Calculations on BaMgSe$_3$Sr in Pnma, No. 62 with r2SCAN+rVV10 yield a cell volume V (24 atoms) of 697.9 Å³ and a volume per atom of 29.08 Å³.
Calculations on MoPt2-type Pt$_2$W with PBEsol yield a cell volume V of 89.80 Å³ and a number of formula units Z of 2.